At the r2SCAN level, Mg1 Pd14 Sn1 (space group P4/mmm, No. 123) shows a states at the Fermi level per eV per atom of its element (Pd 4d) of 1.09, a states at the Fermi level per eV per atom of its element (Sn 5s) of 0.086 and a states at the Fermi level per eV per atom of its element (Sn 5p) of 0.27.
At the r2SCAN level, Al3 Hf1 Ir2 Ni1 Zr2 (space group Amm2, No. 38) shows an interband ε2 (0.5 eV) of 52, an interband ε2 (0.75 eV) of 25, an interband ε2 (1 eV) of 24, an interband ε2 (1.25 eV) of 28, an interband ε2 (1.5 eV) of 37 and an interband ε2 (2 eV) of 22.
According to r2SCAN, Li1 O24 W4 Y9 (space group P-1, No. 2) has a magnetic moment of 0.00 μB/atom.
According to r²SCAN+U, Ba1 O4 Pu2 (space group Fd-3m, No. 227) has a site moments (Pu) of 4.43 μB and a site moments (O) of -0.04 μB.
At the r²SCAN+rVV10 level, melt-quenched amorphous S0.68Ge0.16Sb0.1As0.06 (remark: a learned potential made the glass) shows a harmonic heat capacity (500 K) of 0.477 J/(g K) and a harmonic heat capacity (600 K) of 0.483 J/(g K).
At the PET-OMat-S (machine-learned potential) level, CrNi4 (space group I4/m) (on the lattice of MoNi4) shows a lowest optical phonon at the zone centre (negative if imaginary) of 175.1 cm⁻¹.
At the r2SCAN level, Ag1 Mg1 Rh1 Y1 (space group F-43m, No. 216) shows a shear modulus of 21.6 GPa, a Young's modulus of 60.1 GPa, a Poisson ratio of 0.39, a density of 6.99 g/cm³, a hydrostatic bulk modulus of 91.5 GPa and a universal anisotropy index of 0.11.
According to r2SCAN, Ca6Au5P (space group Cmmm) has an electrons per atom (filled shells, Au 5d) of 9.9, a band centre from the Fermi level (filled shells, Au 5d) of -4.73 eV, an electrons per atom (filled shells, P 3p) of 4.8 and a band centre from the Fermi level (filled shells, P 3p) of -2.35 eV.
At the r²SCAN+U level, Co2 O9 Sr3 Ti1 (space group C2, No. 5) shows an electrons per atom (filled shells, Co 3d) of 6.8, a band centre from the Fermi level (filled shells, Co 3d) of -4.83 eV, an electrons per atom (filled shells, Ti 3d) of 2.0, a band centre from the Fermi level (filled shells, Ti 3d) of -3.23 eV, an electrons per atom (filled shells, O 2p) of 5.1 and a band centre from the Fermi level (filled shells, O 2p) of -2.35 eV.
According to r2SCAN, B8 Ni2 Ru18 Ti9 (space group P4/mbm, No. 127) has a magnetic moment of 0.10 μB/atom.
At the r2SCAN level, B6 Ba1 K1 O12 Y1 (space group R3, No. 146) shows a field gradient Vzz (K) of 2.00 ×10²¹ V/m², a field gradient's asymmetry (K) of 0.00, a quadrupole coupling size (K) of 2.91 MHz, a highest NQR line (K) of 1.46 MHz, a field gradient Vzz (Ba) of 7.24 ×10²¹ V/m² and a field gradient's asymmetry (Ba) of 0.00.
At the r²SCAN+D3(BJ) level, an isolated sheet of Hf3 S10 Ti2 (space group C2/m, No. 12) (1-layer) shows a cleavage energy of 0.36 J/m2.